Calculations on BaGa2Te4 (#66) with HSE06 with spin–orbit coupling yield an intrinsic thermopower at 600 K with a scattering rate proportional to the density of states of -780 μV/K and an intrinsic thermopower at 900 K with a scattering rate proportional to the density of states of -546 μV/K. Calculations on Nd5AlSe4 (#87) with r2SCAN+rVV10 yield a formation energy from the elements of -1.80 eV atom⁻¹. With r2SCAN+rVV10, we obtain for the (100) surface plane of ordered CdTe0.75Se0.25 (#215) (top layer half a layer of Cd, then 2 Te, from the bulk band edges) a valence band maximum below the vacuum level of 5.35 eV. With DFT-r2SCAN, we obtain for K2Be2F7 (#12) a potassium electric field gradient (Vzz) of 0.57 ×10²¹ V/m², an asymmetry parameter η of the K EFG tensor of 0.53, a magnitude of the K quadrupole coupling constant of 0.837 MHz, a highest ν_NQR(K) of 0.438 MHz, a beryllium electric field gradient (Vzz) of -0.35 ×10²¹ V/m² and an asymmetry parameter η of the Be EFG tensor of 0.49. With HISS, we obtain for ZrV4W (F-43m) (at 9 GPa) a calculated band gap of 0.00 eV. Calculations on I4/mmm CaO2(001) on Pca21 ZrO2(100) with r2SCAN+rVV10 with HSE06 band edges yield a valence band discontinuity ΔEv (positive if higher in CaO2) of 0.774 eV. With DFT-r2SCAN, we obtain for LiCa3OsO6 (#167) a bulk modulus B of 112 GPa. With DFT-HSE06, we obtain for Ti8O15 (#2) an electronic part of the relative permittivity (εel) of 6.78, a refraction index of 2.60, a birefringence δ of 0.648, a reflectivity below the band gap of 0.198 and an electronic dipole polarizability of 38.4 Å³ per formula unit. With DFT-PBEsol, we obtain for CaSn2Te3 (Immm) (remark: doubtful: it relaxed to a cell whose proportions differ from the given one's by over 8%) a mean atomic volume of 31.5 Å3/atom. With DFT-r2SCAN, we obtain for Y2MnFe2 (Pmmn) a mean atomic volume of 19.9 Å3/atom. Calculations on Cs2LiCmAt6 (Fm-3m) with r2SCAN+rVV10 yield a cesium electric field gradient (Vzz) of 0.00 ×10²¹ V/m², a lithium electric field gradient (Vzz) of 0.00 ×10²¹ V/m², an astatine electric field gradient (Vzz) of 31.6 ×10²¹ V/m² and an asymmetry parameter η of the At EFG tensor of 0.00. Calculations on LaCuTeSe (#14) with r2SCAN+rVV10 and r2SCAN yield an electron Fröhlich parameter αe of 0.713, an electron polaron binding energy Ep of 14 meV, a conduction-band polaron mass of 0.39 m_0, a hole–LO-phonon Fröhlich coupling αh of 0.686, a hole-polaron binding energy Eb of 14 meV and a m* (hole polaron) of 0.37 m_0. Calculations on MnPt14Sn (P4/mmm) with DFT-r2SCAN yield a mean density of states in a window of roughly ±0.4 eV centred on EF of 1.005 states/eV per atom, an electron spin polarization in an energy window around EF of 1.58 % and a highest spin magnetic moment among all atomic sites of 4.199 μB. With HSE06+D3, we obtain for BaMgTe2 (I-42d) a formation energy from the elements of -1.44 eV atom⁻¹. With r2SCAN with spin–orbit coupling, we obtain for NbNiTe5 (#63) (remark: The undoped crystal's own electrons and holes change the coefficient by 10 μV/K or more up to 10²¹ per cm³ at 300 K, up to 10²¹ at 600 K and up to 10²¹ at 900 K, and the second set's often at heavier doping and lower temperature too. Those values, of which some even have their sign reversed, hang on the overlap, and on giving electrons and holes the same relaxation time. r2SCAN can close a real gap. HSE06 gives these bands no gap) an intrinsic thermopower at 300 K with a scattering rate proportional to the density of states of 1 μV/K, an intrinsic thermopower at 600 K with a scattering rate proportional to the density of states of -1 μV/K and an intrinsic thermopower at 900 K with a scattering rate proportional to the density of states of -5 μV/K. With DFT-r2SCAN, we obtain for WPt (#51) a mean density of states in a window of roughly ±0.4 eV centred on EF of 0.551 states/eV per atom and a Γ-point frequency of the computational cell's topmost phonon branch of 188.4 1/cm. Calculations on TiCoNi (P-3m1) with DFT-r2SCAN yield a magnon bandwidth W of 298 meV. Calculations on MnNb2S6 (#12) with r2SCAN+rVV10 yield a magnitude of the Nb quadrupole coupling constant of 22.2 MHz and a highest ν_NQR(Nb) of 3.65 MHz. With optB88-vdW, we obtain for FeBi2 (#58) a net magnetization of 0.59 Bohr magnetons per atom. With DFT-PBEsol, we obtain for LaRu2Ge2 (I4/mmm) (on the lattice of LaCo2Ge2) a mean density of states in a window of roughly ±0.2 eV centred on EF of 0.584 states/eV per atom. Calculations on Cs2K4Fe2O5 (C2/m) with r2SCAN+U yield a stiffness coefficient c44 of 10.8 GPa, a stiffness coefficient c55 of 24.4 GPa, a stiffness coefficient c66 of 16.4 GPa, a stiffness coefficient c15 of 7.7 GPa, a stiffness coefficient c25 of 0.8 GPa and a stiffness coefficient c35 of 2.8 GPa. With DFT-r2SCAN, we obtain for MoN (#194) (+1.5% uniaxial strain along [0001]) a ρph(300 K) in the ab plane of 14.12 uOhm cm, a phonon-limited electrical resistivity ρc at 300 K of 59.09 uOhm cm, a total EPC strength λ of 0.748 and an electronic mean free path at T = 300 K of 4.412 nm. Calculations on CoGe2 (#12) with DFT-r2SCAN yield a bulk modulus B of 138 GPa. With DFT-r2SCAN, we obtain for LaMgCuAg (#216) a mean atomic volume of 22.1 Å3/atom.